First-principles data

At the PBE+D3(BJ) level, a sheet of BiSbS3 (Cm) (1 layer) shows a cleavage energy E$_{cl}$ of 0.3 J/m². According to PET-MAD-S 1.6+D3(BJ) (machine-learned potential), a 2D form of BiSbSTe$_2$ (R3m, No. 160) (3L) has a cleavage energy E$_{cl}$ of 0.4 J/m². At the PBE+D3(BJ) level, a 2D form of HfTiS$_4$ (P2/m, No. 10) (2L) shows a cleavage energy E$_{cl}$ of 0.5 J/m². At the PET-OMat-S+D3(BJ) (machine-learned potential) level, a 2D form of InGaSSe (R3m, No. 160) (2L) shows a cleavage energy E$_{cl}$ of 0.3 J/m². At the PBE+D3(BJ) level, a 2D form of BiTeI (P3m1, No. 156) (1-layer) shows a cleavage energy E$_{cl}$ of 0.3 J/m². At the PBE+D3 level, a 2D form of AgInI$_4$ (P2/m, No. 10) (1-layer) shows a cleavage energy E$_{cl}$ of 0.2 J/m². According to CHGNet 0.3.0+D3(BJ) (machine-learned potential), a sheet of Ga2TeSe (R3m) (3 layers) has a cleavage energy E$_{cl}$ of 0.4 J/m². At the PET-OMAD-S+D3(BJ) (machine-learned potential) level, a 2D form of WSSe (R3m, No. 160) (5L) shows a cleavage energy E$_{cl}$ of 1.0 J/m².